Computed values

Crystal  Symmetry  Case  Functional  Result  measured
rhombohedral FeF3  -  -  r2SCAN+U  calculated density 3.65 g/cm^3  density 3.52 g/cm³ (D0_12)
TiCrAs  P-62m  -  r2SCAN+rVV10  calculated density 6.56 g/cm^3; cohesion energy 4.55 eV atom⁻¹; density of states at the Fermi energy 0.614 per eV per atom  -
hcp La  -  under 8 GPa  DFT (PBEsol)  mean carrier speed at the Fermi energy 4.431 10⁵ m/s; intraband plasma frequency ωp (isotropic average) 6.897 eV; intraband plasma frequency ωp (E ∥ ab) 6.469 eV; c-axis unscreened plasma energy 7.683 eV; direction-averaged ρλ 6.378 10⁻¹⁶ Ω m²; product of resistivity and electron mean free path in the ab plane 7.117 10⁻¹⁶ Ω m²  -
wurtzite ZnS  -  -  DFT (PBEsol)  lattice parameter a 3.779 angstrom; c-axis lattice parameter 6.202 angstrom; calculated density 4.220 g/cm^3; mean NN distance 2.317 angstrom; smallest first-neighbour distance of sulfur 2.317 angstrom; longest S–neighbour distance in the first coordination sphere 2.320 angstrom  a = 3.814, c = 6.258 Å (wurtzite, metastable phase, stable above 1020 C), density 4.09 g/cm³ (wurtzite 2H, X-ray density)
N3 P1 Ti1  Amm2  -  DFT (r2SCAN)  calculated density 3.15 g/cm^3; cohesion energy 5.46 eV atom⁻¹  -
B2 ScCd  Pm-3m  -  PET-OMat-S (machine-learned potential)  G_VRH 32.51 GPa; Hill-averaged Young's modulus 83.67 GPa; C11 85.31 GPa; C12 55.54 GPa; C44 54.45 GPa; Hill-averaged Poisson ratio 0.287  -
Li4Ca3F10  Immm  -  DFT (r2SCAN)  calculated density 2.94 g/cm^3; cohesion energy 4.96 eV atom⁻¹  -
Sr3Ag13In2  Cmmm  -  DFT (r2SCAN)  calculated density 7.81 g/cm^3; energy above the convex hull of competing phases 27 meV atom⁻¹; cohesion energy 2.84 eV atom⁻¹; density of states at the Fermi energy 0.37 per eV per atom  -
Cd2 Se3 Zn1  I-4m2  -  Stillinger-Weber (force field)  volume per atom 25.9 Å³/atom  -
LiCr4O2N3  R-3m  -  DFT (r2SCAN)  volume per atom 8.8 Å³/atom  -
BiHg2BeF7  P-1  -  hybrid DFT (HSE06)  formation enthalpy -2.27 eV atom⁻¹  -
rock salt BaSe  -  -1% [111] uniaxial strain  DFT (PBEsol)  softest optical mode frequency at q = 0 (negative if unstable) 107.8 cm-1; average lattice thermal conductivity at 300 K 8.447 W/(m K); 300 K lattice thermal conductivity (LTC) transverse to the c axis 8.433 W/(m K); lattice thermal conductivity κL along c at 300 K 8.476 W/(m K); κl,avg (300 K, no isotope scattering) 8.667 W/(m K)  -
Ge3 Lu3 Y2  Amm2  -  DFT (r2SCAN)  formation enthalpy -0.89 eV atom⁻¹  -
Ga1 H1 Si1 Sr1  P3m1  -2% (0001) biaxial strain  DFT (PBEsol)  bulk modulus K 64 GPa  -
Cr1 Mn3 Na2 P3  C2/c  -  DFT (r2SCAN)  calculated density 3.71 g/cm^3; energy above the convex hull of competing phases 34 meV atom⁻¹; cohesion energy 3.43 eV atom⁻¹  -
Cu2O  Pn-3m  -  DFT (PBEsol)  longitudinal sound velocity vl (polycrystalline) 4.657 km s⁻¹; isotropic aggregate VS 0.879 km s⁻¹; Debye temperature from elastic wave velocities 128.5 K  longitudinal speed of sound 4.5 km/s (single crystal), Debye temperature 188 K